DFT results

At the DFT (r2SCAN) level, AuHg2 in I4/mcm shows a root-mean-square Fermi velocity of 11.23 10⁵ m/s, a plasma frequency along a of 6.55 eV, a plasma frequency along b of 6.55 eV and a plasma frequency along c of 5.36 eV.
According to DFT (r2SCAN), HfCoRu2Al2 in P-3m1 has a root-mean-square Fermi velocity of 5.03 10⁵ m/s, a plasma frequency along a of 4.11 eV, a plasma frequency along b of 4.11 eV and a plasma frequency along c of 3.59 eV.
According to DFT (r2SCAN), hexagonal Zr3Hf2C3 in P63/mmc, no. 194 has a root-mean-square Fermi velocity of 2.95 10⁵ m/s, a plasma frequency along a of 2.80 eV, a plasma frequency along b of 2.80 eV, a plasma frequency along c of 1.97 eV and a ratio of the middle to the lowest plasma frequency of 1.4.
According to DFT (r2SCAN), hexagonal V3C in P6322, no. 182 has a root-mean-square Fermi velocity of 2.38 10⁵ m/s, a plasma frequency along a of 2.61 eV, a plasma frequency along b of 2.61 eV and a plasma frequency along c of 3.80 eV.
According to DFT (r2SCAN), tetragonal InNi2Zr2 in P4/mbm, no. 127 has a root-mean-square Fermi velocity of 3.72 10⁵ m/s.
At the DFT (r2SCAN) level, orthorhombic Ir2W in Cmcm, no. 63 shows a root-mean-square Fermi velocity of 4.44 10⁵ m/s, a plasma frequency along a of 2.69 eV, a plasma frequency along b of 3.59 eV and a plasma frequency along c of 6.08 eV.
According to DFT (r2SCAN), trigonal ScYTe2 in P-3m1, no. 164 has a root-mean-square Fermi velocity of 4.03 10⁵ m/s, a plasma frequency along a of 2.83 eV, a plasma frequency along b of 2.83 eV and a plasma frequency along c of 3.71 eV.
According to DFT (r2SCAN), hexagonal Ti3Zr in P6/mmm, no. 191 has a root-mean-square Fermi velocity of 2.07 10⁵ m/s, a plasma frequency along a of 1.75 eV, a plasma frequency along b of 1.75 eV and a plasma frequency along c of 2.62 eV.
According to DFT (r2SCAN), ScPd in Pm-3m has a root-mean-square Fermi velocity of 7.29 10⁵ m/s, a plasma frequency along a of 6.82 eV, a plasma frequency along b of 6.82 eV and a plasma frequency along c of 6.82 eV.